HSE06+D3 predicts that monoclinic In2AlGa3Te5Se [No. 8] has a ρ of 5.187 g/cm³, an average nearest-neighbour interatomic distance of 2.607 angstrom, a lattice parameter a of 17.83 angstrom, a lattice parameter b of 4.107 angstrom, a lattice parameter c of 10.68 angstrom and a conventional unit-cell parameter β of 104.4 degrees. r2SCAN predicts that monoclinic La2Si3O9 [No. 12] has an elastic tensor component C46 of 11.8 GPa. r2SCAN+rVV10 gives orthorhombic Ca2AlF7 [No. 62] a net magnetic moment μ of 0.0 μB/atom. r2SCAN predicts that orthorhombic Gd2TeO6 [No. 19] has a shear elastic modulus of 62.0 GPa, an E of 162 GPa, a Poisson ratio of 0.30, a ρ of 7.26 g/cm³, a bulk modulus of 137 GPa and a universal anisotropy index A^U of 0.06. r2SCAN+rVV10 predicts that LuPd (110) on top of body-centered cubic W (110) has an ideal work of separation (W_sep) of 3.45 J m-2, a shortest distance across the interface of 2.58 angstrom and a work function of the film minus that of the substrate of -1.45 eV. r2SCAN+rVV10 predicts that Y3Se2 [P-3m1] has a mean atoms-in-molecules (AIM) charge on Y of 1.10 e and a mean atoms-in-molecules (AIM) charge on Se of -1.66 e. r2SCAN predicts that orthorhombic YSc2Cu [No. 63] has a shear elastic modulus of 28.9 GPa, an E of 74.9 GPa, a Poisson ratio of 0.30, a ρ of 4.34 g/cm³, a bulk modulus of 61.2 GPa and a universal anisotropy index A^U of 0.57. r2SCAN predicts that orthorhombic Ba4PdZn3 [No. 25] has a bandwidth of hyperbolic dispersion of 0.00 eV and a mean interband ε″ (800–2500 nm) of 32. HSE06 predicts that the La_Zr–P_Si pair in tetragonal ZrSiO4 [No. 141] (remark: shallow levels aren't counted) has a highest stable charge state of 1 e and a lower limit of the stable charge-state range of -2 e. r2SCAN gives tetragonal Ta2W3IrAl2 [No. 99] a volume per atom of 16 Å³ per atom. r2SCAN gives tetragonal LaMg2Pd9 [No. 123] a spectral position of the reflectivity minimum of 600 nm and a R_min at the reflectivity dip of 48 %. r2SCAN predicts that triclinic Mn2VS4 [No. 2] has an elastic tensor component C24 of 4.7 GPa, an elastic tensor component C25 of 3.1 GPa, an elastic tensor component C26 of -7.4 GPa, an elastic tensor component C34 of -5.8 GPa, an elastic tensor component C35 of 12.5 GPa and an elastic tensor component C36 of -4.4 GPa. r2SCAN+rVV10 predicts that Cr2Se3S [P3m1] (at 300 K) has a frequency at which the normalised accumulated lattice thermal conductivity reaches 50% of 70 1/cm and a frequency at which the normalised accumulated lattice thermal conductivity reaches 90% of 118 1/cm. r2SCAN gives monoclinic BaSn2O3 [No. 15] a formation energy per atom of -2.0 eV atom⁻¹. r2SCAN gives the point defect V_Ni[0] in cubic Mg3TiNi2 [No. 227] (Ni-rich regime) an unrelaxed E_form of 2.07 eV and a change in total magnetic moment of 0.0 μ_B. r2SCAN predicts that monoclinic Mg2Ge2AsP3 [No. 5] has a lattice contribution to the thermal conductivity at 300 K, maximized over direction (Boltzmann equation, r2SCAN functional) of 18.80 W/m-K.